Calculated properties

Sr4O3F2 (C2/m) / DFT (r2SCAN) / lowest Γ-point phonon frequency excluding acoustic modes (imaginary reported as negative): 81.87 1/cm / Tr(κL)/3 at room temperature: 4.606 W/mK / isotropic average of the lattice thermal conductivity tensor at room temperature in the absence of isotopic disorder: 4.614 W/mK
CsAuTe (Pmma) / r2SCAN+rVV10 / zz component of the Cs electric-field-gradient tensor in its principal axis system: 5.16 ×10²¹ V/m² / electric field gradient asymmetry η at the cesium nucleus: 0.96 / Cs quadrupolar coupling constant CQ (absolute value): 0.428 MHz / Cs NQR frequency ν_NQR (highest line): 0.082 MHz / zz component of the Te electric-field-gradient tensor in its principal axis system: -35.9 ×10²¹ V/m² / electric field gradient asymmetry η at the tellurium nucleus: 0.48
MnCu4Au (Pmmm) / DFT (r2SCAN) / calculated band gap with SOC: 0.00 eV
(10-12)-oriented LaScTeO6 surface (P-31c), outermost layer O, subsurface 2 O, from the bulk band edges / DFT (r2SCAN) / CBM depth below vacuum: 3.17 eV
LaNi3Pt2 (Cmmm) / DFT (r2SCAN) (remark: metallic, and in good metals electrons carry most of the heat) / ratio of bulk to shear moduli (K/G): 2.30 / longitudinal sound velocity: 4.65 km s⁻¹ / sound velocity vT (shear mode): 2.44 km s⁻¹ / mean sound velocity vm: 2.73 km s⁻¹ / ΘD: 323 K / κL,min: 0.84 W/mK
Rb3NpCl7 (Cm) / r2SCAN+rVV10 / magnetic moment per atom: 0.27 Bohr magnetons per atom
PrOBr (P4/nmm), Pr vacancy, in the growth that favours it most / r2SCAN+rVV10 with HSE06 band edges / defect formation energy ΔHD,q (q = +3, EF = EV): 2.13 eV / defect formation energy ΔHD,q (q = +2, EF = EV): 2.70 eV / defect formation energy ΔHD,q (q = +1, EF = EV): 3.87 eV / defect formation energy ΔHD,q (q = 0, EF = EV): 5.45 eV / defect formation energy ΔHD,q (q = -1, EF = EV): 6.94 eV / defect formation energy ΔHD,q (q = -2, EF = EV): 8.30 eV
BaMo3O10 (P21/c), F on O's site, site 4e at 0.43 0.64 0.92 / r2SCAN with HSE06 band edges (remark: further charges may be stable) / number of unpaired electrons in the +1 charge state: 0.00 / number of unpaired electrons in the 0 charge state: 1
Gd3Mg3PtGe2 (P-62m) / DFT (r2SCAN) / volume: 22.1 A^3/atom
Pd5AgZn4 (P4/mmm) / DFT (r2SCAN) / electronic density of states near the Fermi level (within about 0.4 eV): 0.248 states/eV per atom
Ba3U2VO9 (P-3m1) / hybrid DFT (HSE06) / calculated band-gap energy: 1.67 eV
Co2Si (P63/mmc) / PBEsol+DMFT / max. long-lived d moment (PM state): 0.262 μ_B / largest instantaneous d-shell moment m_inst: 1.422 μ_B / m*/m_band: 1.497
Mg6NiRh2 (P42/mnm) / DFT (r2SCAN) / Bader partial charge averaged over Mg sites: 1.48 e / Bader partial charge averaged over Ni sites: -1.74 e / Bader partial charge averaged over Rh sites: -3.56 e
Ti2NbV2Fe (C2/m), -4.5% biaxial strain in (100), no Poisson relaxation / DFT (PBEsol) (remark: without LO-TO splitting) / highest-frequency Γ mode without LO–TO splitting: 451 1/cm
Ni2VSn (C2/m), 119Sn nuclear gamma resonance (NGR) spectrum / DFT (r2SCAN) / average isomer shift relative to CaSnO3 or SnO2: 1.18 mm/s
Y3ScSb2 (Immm) / r2SCAN+rVV10 / N(EF) with SOC: 0.88 per eV per atom